DFT results

- PbGe2Br3Cl3 in P31m: r2SCAN high-frequency dielectric constant 4.94
- half-Heusler LiCdP in F-43m: HSE06 high-frequency dielectric constant 8.80, lowest zone-centre optical mode frequency 210 cm^-1, highest Γ-point phonon frequency including LO–TO splitting 353 cm^-1
- BaMgF4 (barium magnesium fluoride) in Cmc21: r2SCAN high-frequency dielectric constant 2.25
- Rb2CuRhBr6 in I4: r2SCAN high-frequency dielectric constant 8.50
- RuOsGe3 in Pnc2: r2SCAN high-frequency dielectric constant 21.58
- BaB2O4 (BBO) in C2/c: r2SCAN high-frequency dielectric constant 2.66, lowest zone-centre optical mode frequency 30 cm^-1, highest Γ-point phonon frequency including LO–TO splitting 1561 cm^-1
- NaAlSi3O8 in P-1: HSE06 high-frequency dielectric constant 2.28, lowest zone-centre optical mode frequency 60 cm^-1, highest Γ-point phonon frequency including LO–TO splitting 1233 cm^-1
- SrPb(TeO3)2 in Pm: r2SCAN high-frequency dielectric constant 4.46, lowest zone-centre optical mode frequency 38 cm^-1, highest Γ-point phonon frequency including LO–TO splitting 755 cm^-1, minimum principal static dielectric constant εs,min 14.57
- PbBr2O4 in Fddd: r2SCAN high-frequency dielectric constant 4.79, lowest zone-centre optical mode frequency -43 cm^-1, highest Γ-point phonon frequency including LO–TO splitting 713 cm^-1
- SiSeS in I212121: r2SCAN high-frequency dielectric constant 5.30, lowest zone-centre optical mode frequency 73 cm^-1, highest Γ-point phonon frequency including LO–TO splitting 547 cm^-1, average frequency of the IR-active modes 214 cm^-1
- RbKWO4 in C2/m: r2SCAN high-frequency dielectric constant 2.54, lowest zone-centre optical mode frequency 39 cm^-1, highest Γ-point phonon frequency including LO–TO splitting 939 cm^-1
- Li2HfWO6 in R3: r2SCAN high-frequency dielectric constant 4.73, lowest zone-centre optical mode frequency 145 cm^-1, highest Γ-point phonon frequency including LO–TO splitting 907 cm^-1, average frequency of the IR-active modes 185 cm^-1